First-principles data

compound; symmetry; method; result
InPbSb2; R-3m; AM05; "conventional cell volume (hexagonal axes) 352.4 Å³; number of atoms in the cell 12; volume per atom 29.36 Å³"
BaTiP2; R-3m; DFT-PBEsol; "conventional cell volume (hexagonal axes) 260.6 Å³; number of atoms in the cell 12"
B2 TiNi; -; vdW-DF3-opt2; "conventional cell volume 26.56 Å³; number of formula units Z 1"
MgAl2Se4; Cccm; DFT-PBEsol; "conventional cell volume (Z = 4) 639.0 Å³; volume per atom 22.82 Å³"
Cs4Pb4I3Cl9; Pm; DFT-r2SCAN; "conventional cell volume 748.1 Å³; number of formula units Z 1"
RhAu2Zn3; P4/mmm; DFT-r2SCAN; "conventional cell volume 89.04 Å³; number of atoms in the cell 6"
PdIn4; I4/mmm; DFT-r2SCAN; "conventional cell volume 245.7 Å³; number of atoms in the cell 10"
bismoclite (BiOCl); -; r²SCAN+D3; conventional cell volume (6 atoms) 111.7 Å³